Simulation summary

DFT-r2SCAN run on Cu6Au3Ge (P21/m) finished: conventional cell volume = 275.8 Å³, number of atoms in the cell = 20
PET-OMat-S (machine-learned potential) run on Sc3Mn2IrSn2Ge (Pm) finished: conventional cell volume = 169.7 Å³, number of formula units Z = 1
r²SCAN-L run on RhAl (P213) finished: conventional cell volume (Z = 4) = 111.0 Å³
DFT-PBEsol run on Ag3Ga2FeSeS5 (P1) finished: conventional cell volume (24 atoms) = 506.8 Å³, volume per atom = 21.12 Å³